Computed values

Calculations on orthorhombic NaNiO2 (sodium nickelate) (Pmmn, No. 59) (double counting: following, kelvin: 600) with PBEsol+DMFT at 600 K with no U on the anions, paramagnetic yield a largest long-lived local moment along one axis in paramagnetic DMFT of 0.8 μ_B and a largest instantaneous local magnetic moment along one axis from DMFT of 1.33 μ_B.